Calculations on the (110) face of tetragonal Fe2AgAl3 (No. 123) (8.1 Å film) with PBEsol+DMFT yield an electronic heat capacity coefficient γ of 55.698 mJ/(mol K²).

Calculations on tetragonal ZrV2N (No. 129) with PBEsol+DMFT yield an electronic heat capacity coefficient γ of 10.164 mJ/(mol K²).

With PBEsol+DMFT, we obtain for hexagonal Ni6CoSb (No. 187) an electronic heat capacity coefficient γ of 112.08 mJ/(mol K²).

With PBEsol+DMFT, we obtain for orthorhombic La2Pd2Si (No. 71) an electronic heat capacity coefficient γ of 4.785 mJ/(mol K²).

Calculations on the (100) face of tetragonal TiCrN (No. 129) (7.3 Å film) with PBEsol+DMFT yield an electronic heat capacity coefficient γ of 17.301 mJ/(mol K²).

Calculations on trigonal HfVSn2S8 (No. 156) (+1% biaxial strain in the (0001) plane, other dimensions held) with PBEsol+DMFT yield an electronic heat capacity coefficient γ of 62.36 mJ/(mol K²).

With PBEsol+DMFT, we obtain for orthorhombic PdNi5 (No. 65) an electronic heat capacity coefficient γ of 149.88 mJ/(mol K²).

With PBEsol+DMFT, we obtain for tetragonal CoIn2 (No. 140) an electronic heat capacity coefficient γ of 6.159 mJ/(mol K²).

Calculations on rhombohedral YNbP2 (No. 166) with PBEsol+DMFT yield an electronic heat capacity coefficient γ of 4.204 mJ/(mol K²).

With PBEsol+DMFT, we obtain for tetragonal Ba2Nb5O9 (No. 123) (+1% biaxial strain in the (001) plane) an electronic heat capacity coefficient γ of 9.60 mJ/(mol K²).

With PBEsol+DMFT, we obtain for the (110) face of tetragonal Hf2PdCu (No. 123) (9.2 Å film) an electronic heat capacity coefficient γ of 11.160 mJ/(mol K²).

Calculations on rhombohedral Co2Cu4Al (No. 160) with PBEsol+DMFT yield an electronic heat capacity coefficient γ of 37.688 mJ/(mol K²).

Calculations on ZrTiAs2 (P-3m1) with PBEsol+DMFT yield an electronic heat capacity coefficient γ of 6.460 mJ/(mol K²).

With PBEsol+DMFT, we obtain for monoclinic WV2S2Se4 (No. 8) (on the lattice of WMo2S2Se4) an electronic heat capacity coefficient γ of 18.504 mJ/(mol K²).

Calculations on orthorhombic Co2AgCu (No. 51) with PBEsol+DMFT yield an electronic heat capacity coefficient γ of 81.00 mJ/(mol K²).

With PBEsol+DMFT, we obtain for hexagonal Hf3Ti3Ge2Si (No. 189) an electronic heat capacity coefficient γ of 11.610 mJ/(mol K²).